Simulation summary

formula; space group; functional; result
Ca₂SiS₄ (calcium thiosilicate); Ama2, no. 40; r2SCAN shifted to the HSE06 gap; "na(589 nm) 2.25; real part of the refractive index for E ∥ b at 589 nm 2.23; refractive index nc at 589 nm 2.27"
AlTaS₄; P2/m, no. 10; r2SCAN+rVV10 shifted to the HSE06 gap; "principal index of refraction at λ = 589 nm with vibration direction 29° from c 2.95; real part of the refractive index for E ∥ b at 589 nm 3.30; refractive index n at 10° from [100] (λ = 589 nm) 4.23"
yavapaiite-type BaZr(PO₄)₂; -; r2SCAN shifted to the HSE06 gap; "real part of the refractive index for E ∥ b at 589 nm 1.67; refractive index n at 36° from [100] (λ = 589 nm) 1.69; principal index of refraction at λ = 589 nm with vibration direction 40° from c 1.72"
Ca₂LuSbO₆; C2/m, no. 12; r2SCAN shifted to the HSE06 gap; "real part of the refractive index for E ∥ b at 589 nm 1.90; index of refraction at 589 nm approximately perpendicular to the bc-plane 1.90; principal index of refraction at λ = 589 nm with vibration direction 3° from c 1.92"